When Mg4SnTe5 in Imm2 is calculated with DFT-PBEsol, the volume is 35 Å3/atom.